Calculated properties

* Al2GaP2As in #44: GFN1-xTB (tight binding) volume of the unit cell (12 atoms) 262.1 Å³, volume per atom 21.84 Å³
* ZrSiO4 in #31: MACE-MPA-0 (machine-learned potential) conventional cell volume 126.6 Å³, number of formula units Z 2
* InAlTeS2 in #8: r2SCAN+rVV10 cell volume 527.3 Å³, number of formula units Z 4, volume per atom 26.37 Å³
* Hf6Nb2VIn3 in #65: PBEsol unit cell volume (Z = 2) 478.8 Å³, volume per atom 19.95 Å³
* CrMoCl6 in R3: r2SCAN+U unit cell volume (hexagonal axes) 558.5 Å³, number of formula units Z 3
* Co5PtAl6 in #65: PET-OMat-S (machine-learned potential) unit-cell volume 292.0 Å³, number of atoms in the cell 24
* HfSnSe4 in P-3m1: PBE+D3(BJ) unit cell volume (6 atoms) 150.2 Å³
* MoB2P4 in P63/mmc: r2SCAN cell volume (Z = 2) 190.7 Å³
* FePd in #194: MEAM (force field) unit-cell volume 54.59 Å³, number of atoms in the cell 4
* Nb4Mo3Cr in #123: r2SCAN unit cell volume 130.2 Å³, number of formula units Z 1
* NaCuNb2S4 in #156: r2SCANh unit cell volume (8 atoms) 136.0 Å³
* Ca2P2Se6 in #148: r2SCAN+rVV10 volume of the conventional unit cell (hexagonal axes) 803.7 Å³, number of formula units Z 3, volume per atom 26.79 Å³